When the gamma′-Fe3NNi(111) surface (top layer half a plane of N, then Fe3Ni) is calculated with DFT-r2SCAN, the Fe magnetic moment (topmost sites, within atomic spheres) is 2.73 μ_B and the Ni magnetic moment (topmost sites, within atomic spheres) is 0.90 μ_B.
We ran r2SCAN+U on the rhombohedral B2CrGaO6(11-20) surface in No. 148 (top layer O, then 2 O) and found that its Cr magnetic moment (topmost sites, within atomic spheres) is 2.34 μ_B.
When the tetragonal B4CeOs4(001) surface in No. 86 (top layer Os2B2, then Ce) is calculated with DFT-r2SCAN, the Ce magnetic moment (topmost sites, within atomic spheres) is 0.92 μ_B.
We ran DFT-r2SCAN on the tetragonal Co8Ge(301) surface in No. 139 (top layer Co8Ge, then Co8Ge) and found that its Co magnetic moment (topmost sites, within atomic spheres) is 1.95 μ_B.
When the (001) surface of MgFeIr4Ga2 in P4/mmm (ending in half a plane of MgGa over 2 Ir) is calculated with DFT-r2SCAN, the Fe magnetic moment (topmost sites, within atomic spheres) is 3.35 μ_B.
We ran r2SCAN+U on the (101) surface of Sr3Fe2O5 in Immm (ending in half a plane of O over FeO, O and Sr) and found that its Fe magnetic moment (topmost sites, within atomic spheres) is 3.27 μ_B.
When the orthorhombic Cl7Cu2Rb3(001) surface in No. 68 (top layer 2 Cl, then Rb3Cu2Cl3) is calculated with r2SCAN+rVV10, the Cu magnetic moment (topmost sites, within atomic spheres) is 0.51 μ_B.
We ran DFT-r2SCAN on the (40-1) surface of MnNb2Se4 in C2/m (ending in half a plane of Se over half a plane of Mn, half a plane of Nb, half a plane of Se, half a plane of Se, half a plane of Nb, Se, half a plane of Mn, half a plane of Se and Nb) and found that its Mn magnetic moment (topmost sites, within atomic spheres) is 4.13 μ_B.
When the (011) surface of PrYbSe3 in Cmcm (ending in Se over Se, Se and Pr2Yb2) is calculated with r2SCAN+rVV10 (remark: 4f moments left out), the Yb magnetic moment (topmost sites, within atomic spheres) is 0.61 μ_B.
When the triclinic Gd4O12Zr3(1-20) surface in No. 2 (top layer O, then O and 2 O) is calculated with DFT-r2SCAN, the Gd magnetic moment (topmost sites, within atomic spheres) is 6.84 μ_B.
We ran DFT-r2SCAN on the (111) surface of L12 Ni3Pt in Pm-3m (ending in Ni3Pt over Ni3Pt) and found that its Pt magnetic moment (topmost sites, within atomic spheres) is 0.32 μ_B and its Ni magnetic moment (topmost sites, within atomic spheres) is 0.97 μ_B.
We ran r2SCAN+U on the orthorhombic CaMn2O4(010) surface in No. 57 (top layer 2 O, then 2 Mn) and found that its Mn magnetic moment (topmost sites, within atomic spheres) is 3.03 μ_B.
We ran DFT-r2SCAN on the (0001) surface of D019 Fe3Ge in P63/mmc (ending in Fe3Ge over Fe3Ge) and found that its Fe magnetic moment (topmost sites, within atomic spheres) is 2.89 μ_B.
We ran DFT-r2SCAN on the orthorhombic Ba2CuF6(110) surface in No. 64 (top layer F, then Ba) and found that its Cu magnetic moment (topmost sites, within atomic spheres) is 0.74 μ_B.
We ran DFT-r2SCAN on the orthorhombic STeU(100) surface in No. 62 (top layer Te, then S) and found that its U magnetic moment (topmost sites, within atomic spheres) is 2.06 μ_B.
When the (010) surface of β-CrPO4 in Cmcm (ending in half a plane of Cr over 2 O) is calculated with r2SCAN+U, the Cr magnetic moment (topmost sites, within atomic spheres) is 2.34 μ_B.